Computed values

crystal; functional; remark; result
In0.54Zn0.34Si0.06Sn0.06O1.39 glass; r²SCAN+rVV10; "a learned potential made the glass; this method failed its lab check; its conductivities tend to be low"; Allen-Feldman thermal conductivity (600 K) 0.829 W/(m K)
58.7Ta2O5-41.3ZrO2 glass (mol%); r²SCAN+rVV10; "a learned potential made the glass; this method failed its lab check; its conductivities tend to be low"; "Allen-Feldman thermal conductivity (100 K) 0.389 W/(m K); Allen-Feldman thermal conductivity (150 K) 0.530 W/(m K); Allen-Feldman thermal conductivity (200 K) 0.633 W/(m K); Allen-Feldman thermal conductivity (250 K) 0.709 W/(m K); Allen-Feldman thermal conductivity (400 K) 0.839 W/(m K); Allen-Feldman thermal conductivity (500 K) 0.881 W/(m K)"
Hf0.71Al0.29OxNy glass (N/(N+O) = 0.49); r²SCAN+rVV10; "a learned potential made the glass; this method failed its lab check; its conductivities tend to be low"; Allen-Feldman thermal conductivity (600 K) 0.948 W/(m K)
In0.82W0.18O1.77 glass; r²SCAN+rVV10; "a learned potential made the glass; this method failed its lab check; its conductivities tend to be low"; Allen-Feldman thermal conductivity (600 K) 0.822 W/(m K)